Simulation summary

C16H10AuN6NaS6 [No. 14] by r2SCAN+rVV10 => distance to the convex hull 224 meV/atom, cohesion energy 4.95 eV per atom, crystal density 2.20 g cm⁻³, SOC-corrected formation energy 0.019 eV per atom
C2H2Cl2N2PbS2 [No. 19] by r2SCAN+rVV10 => distance to the convex hull 212 meV/atom, cohesion energy 4.10 eV per atom, crystal density 3.53 g cm⁻³, SOC-corrected formation energy -0.289 eV per atom
C19H14BrNO5 [No. 4] by r2SCAN+rVV10 => distance to the convex hull 335 meV/atom, cohesion energy 5.15 eV per atom, crystal density 1.70 g cm⁻³
CoSbAs [No. 14] by r²SCAN => distance to the convex hull 0.0 meV/atom, cohesion energy 3.59 eV per atom, crystal density 8.05 g cm⁻³, SOC-corrected formation energy -0.211 eV per atom
PuS2O9 [No. 2] by r²SCAN => distance to the convex hull 0.0 meV/atom, cohesion energy 4.71 eV per atom, crystal density 4.44 g cm⁻³, SOC-corrected formation energy -1.831 eV per atom
K3Sr2PuO6 [No. 12] by r²SCAN => distance to the convex hull 0.0 meV/atom, cohesion energy 4.80 eV per atom, crystal density 5.02 g cm⁻³, SOC-corrected formation energy -2.623 eV per atom
RbFeSeS [No. 12] by r2SCAN+rVV10 => distance to the convex hull 2 meV/atom, cohesion energy 3.87 eV per atom, crystal density 3.83 g cm⁻³
Li2TaNbIr2Al2 [No. 115] by r²SCAN => distance to the convex hull 0.0 meV/atom, cohesion energy 5.62 eV per atom, crystal density 10.45 g cm⁻³, SOC-corrected formation energy -0.753 eV per atom
KCaAlF6 [No. 74] by r²SCAN => distance to the convex hull 27 meV/atom, cohesion energy 5.13 eV per atom, crystal density 2.87 g cm⁻³
CrThS3 [No. 62] by r²SCAN => distance to the convex hull 0.0 meV/atom, cohesion energy 5.41 eV per atom, crystal density 6.07 g cm⁻³, SOC-corrected formation energy -1.752 eV per atom
NaLi2Np3S6 [No. 12] by r²SCAN => distance to the convex hull 25 meV/atom, cohesion energy 4.82 eV per atom, crystal density 5.77 g cm⁻³, SOC-corrected formation energy -1.857 eV per atom
Tl3In3SnBr8 [No. 166] by r2SCAN+rVV10 => distance to the convex hull 83 meV/atom, cohesion energy 2.80 eV per atom, crystal density 5.06 g cm⁻³, SOC-corrected formation energy -0.741 eV per atom
Li3SbO4 [No. 13] by r²SCAN => distance to the convex hull 0.0 meV/atom, cohesion energy 4.35 eV per atom, crystal density 4.55 g cm⁻³, SOC-corrected formation energy -2.017 eV per atom
CsZr6CI14 [No. 64] by r2SCAN+rVV10 => distance to the convex hull 0.0 meV/atom, cohesion energy 4.15 eV per atom, crystal density 5.55 g cm⁻³, SOC-corrected formation energy -1.197 eV per atom
C16H12Br2CuN4 [No. 2] by r2SCAN+rVV10 => distance to the convex hull 227 meV/atom, cohesion energy 5.11 eV per atom, crystal density 2.13 g cm⁻³
NaCa2YCl8 [P2/m] by r2SCAN+rVV10 => distance to the convex hull 17 meV/atom, cohesion energy 4.35 eV per atom, crystal density 2.43 g cm⁻³